First-principles data

Within r2SCAN+rVV10, CsScGeS3 [P2_1/m] is found to have a quadrupole coupling size (Sc) of 1.81 MHz, a highest NQR line (Sc) of 0.372 MHz, a field gradient Vzz (Ge) of -9.99 ×10²¹ V/m², a field gradient's asymmetry (Ge) of 0.23, a quadrupole coupling size (Ge) of 47.3 MHz and a highest NQR line (Ge) of 7.86 MHz.
The (100) surface of SrIn2O4 [Pnma] (ending in Sr over O) was studied in r²SCAN, where its filled surface states above valence top equals 0.36 eV, its empty surface states below conduction bottom equals 0.17 eV and its tensile surface stress averaged over directions equals 0.1 N/m.